DFT results

r2SCAN+rVV10 run on ZrTi2Te6 (#162) finished: volume of the conventional unit cell (9 atoms) = 256.7 Å³
DFT (r2SCAN) run on BaBe2P2 (#139) finished: volume of the conventional unit cell (Z = 2) = 181.0 Å³
r2SCAN+rVV10 run on Hg2TeF5 (#42) finished: volume of the conventional unit cell = 525.1 Å³, number of formula units Z = 4
DFT (PBEsol) run on Ag3Cd (P63/mmc) finished: volume of the conventional unit cell (8 atoms) = 138.5 Å³, volume per atom = 17.32 Å³
hybrid DFT (HSE06) run on LiPb3BiO5 (Cm) finished: volume of the conventional unit cell (20 atoms) = 407.8 Å³
MACE-MPA-0 (machine-learned potential) run on LuTiAl6 (#123) finished: volume of the conventional unit cell = 135.8 Å³, number of atoms in the cell = 8, volume per atom = 16.97 Å³
DFT (r2SCAN) run on Ba2TlVO6 (#225) finished: volume of the conventional unit cell (40 atoms) = 559.9 Å³
PBE+D3(BJ) run on CuSnO2 (#99) finished: volume of the conventional unit cell (Z = 1) = 60.21 Å³
hybrid DFT (HSE06) run on Cd4HgSeTe4 (#82) finished: volume of the conventional unit cell = 679.6 Å³, number of formula units Z = 2
DFT (r2SCAN) run on V3Ru3Ga2 (#160) finished: volume of the conventional unit cell (hexagonal axes) = 320.7 Å³, number of formula units Z = 3
PET-OMAD-S (machine-learned potential) run on Y3Ag2HgMg3 (#38) finished: volume of the conventional unit cell (18 atoms) = 410.8 Å³
DFT (r2SCAN) run on CoBe3 (Pm-3m) finished: volume of the conventional unit cell = 33.40 Å³, number of formula units Z = 1
r2SCAN+D3(BJ) run on C14H12O8S4 (#2) finished: volume of the conventional unit cell (38 atoms) = 419.7 Å³
DFT (PBEsol) run on LaPt3 (#221) finished: volume of the conventional unit cell (Z = 1) = 72.46 Å³
DFT (r2SCAN) run on RbSrBi (#62) finished: volume of the conventional unit cell (12 atoms) = 530.8 Å³, volume per atom = 44.23 Å³
r2SCAN+U run on TlMn2F5 (#44) finished: volume of the conventional unit cell = 269.1 Å³, number of atoms in the cell = 16
r2SCAN+rVV10 run on Zn (#191) finished: volume of the conventional unit cell (1 atom) = 16.52 Å³, volume per atom = 16.52 Å³
GFN1-xTB (tight binding) run on diamond-cubic Ge (Fd-3m) finished: volume of the conventional unit cell (8 atoms) = 195.1 Å³
PET-OMat-S (machine-learned potential) run on Cd4ZnSe5 (#82) finished: volume of the conventional unit cell = 570.5 Å³, number of formula units Z = 2
DFT-LDA run on Zn2ScPd2 (#12) finished: volume of the conventional unit cell = 146.1 Å³, number of atoms in the cell = 10
r2SCAN+rVV10 run on In2SbAs (#19) finished: volume of the conventional unit cell = 527.0 Å³, number of formula units Z = 4
MACE-MPA-0 (machine-learned potential) run on HfZrPdPtSi2 (Pmc21) finished: volume of the conventional unit cell (Z = 2) = 197.2 Å³, volume per atom = 16.43 Å³
DFT (PBE) run on cubic antiperovskite Mn3CuN finished: volume of the conventional unit cell (Z = 1) = 56.30 Å³
r2SCAN+U run on CuMo2O6 (#38) finished: volume of the conventional unit cell = 229.3 Å³, number of atoms in the cell = 18, volume per atom = 12.74 Å³
SCAN+rVV10 run on Ge2Sn (#129) finished: volume of the conventional unit cell = 129.7 Å³, number of atoms in the cell = 6, volume per atom = 21.62 Å³
DFT (r2SCAN) run on Mg2H3(BH4) (R-3m) finished: volume of the conventional unit cell (hexagonal axes) = 540.6 Å³, number of formula units Z = 6, volume per atom = 9.010 Å³
EAM (force field) run on AgCuAl (#156) finished: volume of the conventional unit cell = 46.09 Å³, number of formula units Z = 1
r2SCAN+rVV10 run on MgB4 (Pnma) finished: volume of the conventional unit cell = 177.2 Å³, number of atoms in the cell = 20
DFT (PBE) run on ZnCdO2 (#8) finished: volume of the conventional unit cell (16 atoms) = 230.6 Å³
DFT (PBEsol) run on Hf4NbGa3 (#139) finished: volume of the conventional unit cell = 288.6 Å³, number of formula units Z = 2, volume per atom = 18.04 Å³
DFT (PBEsol) run on Hf2TiNi (#99) finished: volume of the conventional unit cell (4 atoms) = 68.36 Å³, volume per atom = 17.09 Å³
r2SCAN+U run on Fe2As2O7·2H2O (P21/c) finished: volume of the conventional unit cell = 728.3 Å³, number of atoms in the cell = 68